formula & space group & functional & remark & result & experiment \\
\hline
LiGaBr3 & P21/m & r2SCAN+rVV10 & - & phonon cutoff frequency 317 cm⁻¹; frequency of the highest longitudinal optical (LO) mode at the Γ point 317 cm⁻¹; first moment of the normalized phonon density of states 136 cm⁻¹; Debye temperature θD from the average phonon frequency 262 K; largest phonon DOS gap 8 cm⁻¹; ZPVE 25.4 meV/atom & - \\
La2Zr2O5Se2 & I4/mmm, #139 & DFT (r2SCAN) & - & phonon cutoff frequency 944 cm⁻¹; frequency of the highest longitudinal optical (LO) mode at the Γ point 944 cm⁻¹; first moment of the normalized phonon density of states 264 cm⁻¹; Debye temperature θD from the average phonon frequency 506 K; largest phonon DOS gap 82 cm⁻¹; ZPVE 49.1 meV/atom & - \\
gallium sulfide (Ga2S3) & Imm2, #44 & DFT (r2SCAN) & - & phonon cutoff frequency 442 cm⁻¹; frequency of the highest longitudinal optical (LO) mode at the Γ point 442 cm⁻¹; first moment of the normalized phonon density of states 230 cm⁻¹; Debye temperature θD from the average phonon frequency 441 K; largest phonon DOS gap 40 cm⁻¹; ZPVE 42.7 meV/atom & Ga2S3 (γ, F-43m): zone-centre LO phonon 10.8 THz (298 K, infrared reflectivity) \\
filled skutterudite SrRu4Sb12 & - & DFT (r2SCAN) & - & phonon cutoff frequency 221 cm⁻¹; first moment of the normalized phonon density of states 137 cm⁻¹; Debye temperature θD from the average phonon frequency 263 K; largest phonon DOS gap 0 cm⁻¹; ZPVE 25.5 meV/atom; specific heat cv at 298 K 0.208 J g⁻¹ K⁻¹ & - \\
RuAsO4 & I41md, #109 & DFT (r2SCAN) & may be too low, without LO-TO splitting & phonon cutoff frequency 810 cm⁻¹ & - \\
mercury beryllium selenide (HgBeSe2) & I-42d, #122 & DFT (r2SCAN) & - & phonon cutoff frequency 496 cm⁻¹; frequency of the highest longitudinal optical (LO) mode at the Γ point 496 cm⁻¹; first moment of the normalized phonon density of states 203 cm⁻¹; Debye temperature θD from the average phonon frequency 389 K; largest phonon DOS gap 210 cm⁻¹; ZPVE 37.7 meV/atom & - \\
double perovskite Sr2MgOsO6 & - & DFT (r2SCAN) & may be too low, without LO-TO splitting & phonon cutoff frequency 818 cm⁻¹ & - \\
magnesium palladium fluoride (MgPd2F8) & C2/m, #12 & DFT (r2SCAN) & - & phonon cutoff frequency 654 cm⁻¹; frequency of the highest longitudinal optical (LO) mode at the Γ point 654 cm⁻¹ & - \\
AlSbO4 & I41md, #109 & DFT (r2SCAN) & - & phonon cutoff frequency 834 cm⁻¹; frequency of the highest longitudinal optical (LO) mode at the Γ point 831 cm⁻¹; first moment of the normalized phonon density of states 452 cm⁻¹; Debye temperature θD from the average phonon frequency 867 K; largest phonon DOS gap 23 cm⁻¹; ZPVE 84.1 meV/atom & - \\
rubidium cobalt fluoride (Rb2CoF6) & Fm-3m, #225 & r2SCAN+U & - & phonon cutoff frequency 675 cm⁻¹; frequency of the highest longitudinal optical (LO) mode at the Γ point 675 cm⁻¹; first moment of the normalized phonon density of states 264 cm⁻¹; Debye temperature θD from the average phonon frequency 507 K; largest phonon DOS gap 114 cm⁻¹; ZPVE 49.2 meV/atom & - \\
Y2ScSbO7 & Imma, #74 & DFT (r2SCAN) & - & phonon cutoff frequency 822 cm⁻¹; first moment of the normalized phonon density of states 356 cm⁻¹; Debye temperature θD from the average phonon frequency 683 K; largest phonon DOS gap 7 cm⁻¹; ZPVE 66.2 meV/atom; specific heat cv at 298 K 0.461 J g⁻¹ K⁻¹ & - \\
Al5O8 & P63mc & DFT (r2SCAN) & may be too low, without LO-TO splitting & phonon cutoff frequency 854 cm⁻¹ & - \\